Simulation summary

r2SCAN+U predicts that Ba2NpAmO6 (C2/m) has a local magnetic moment on Np of 1.99 μ_B and a local magnetic moment on Am of 5.21 μ_B.

r²SCAN predicts that Ba3Mg4Pd4 (Immm) has a ρλ figure of merit along the worst transport axis of 45.7 ×10⁻¹⁶ Ω m².

r²SCAN gives Hf4CoNiAs2 (Pm) a shear elastic modulus of 91.7 GPa, a Young's modulus E of 230 GPa, a Poisson's coefficient ν of 0.25, a calculated density of 11.9 g cm⁻³, a bulk modulus of elasticity of 155 GPa and an AU of 0.34.

rVV10 predicts that V2Se5 (P2_1/m) has a density of states N(E) averaged over approximately EF ± 0.4 eV of 0.494 states/eV per atom, a near-EF spin polarization of 48.73 % and a largest local magnetic moment (spin contribution) of 1.158 μ_B.

TASK gives HfTiP (P-62m) a density of states N(E) averaged over approximately EF ± 0.2 eV of 0.788 states/eV per atom.

r2SCAN+U gives TlMnInF6 (P-31c) an In 5s orbital occupancy per atom of 0.4, an In 5s-band center vs. VBM (occupied states) of -6.51 eV, an In 5p orbital occupancy per atom of 0.5, an In 5p-band center vs. VBM (occupied states) of -4.93 eV, a F 2p orbital occupancy per atom of 5.6 and a F 2p-band center vs. VBM (occupied states) of -4.05 eV.

r²SCAN gives Rb2B4O5(OH)4·H2O (P-1) an energy above the convex hull of 0.0 meV per atom, a cohesive energy (E_coh) of 5.08 eV/atom and a calculated density of 2.65 g cm⁻³.

r2SCAN+D3(BJ)-ATM predicts that a neutral F monovacancy (site 3 of 4) in KSb4F13 (I-4) (36-atom host supercell) has a total spin magnetic moment of the cell of 1 μ_B and a largest local magnetic moment (spin contribution) of 0.137 μ_B.

r2SCAN+U gives MnFe7(PO4)8 (Pm) a spontaneous magnetization of 0.021 T.

r2SCAN+rVV10 shifted to the HSE06 gap predicts that Tl3SbSe3 (P2_13) has a direct optical absorption coefficient α at λ = 589 nm of 7.1 per μm and an ideal solar cell efficiency for a 0.5 μm thick absorber with direct absorption only of 24.8 %.

HSE predicts that Br at the S position (site 6 of 8) in HfSn2PtS8 (P3m1) (1 out of 24) has a calculated occupied-unoccupied gap of 0.000 eV.

r2SCAN+U+rVV10 predicts that NiSO3·6H2O (R3) has a bulk-to-shear modulus ratio of 3.67, a vl of 5.10 km/s, a sound velocity vT (shear mode) of 2.28 km/s, a mean sound velocity vm of 2.57 km/s, a θD of 374 K and a theoretical minimum κL of 1.3 W/m-K.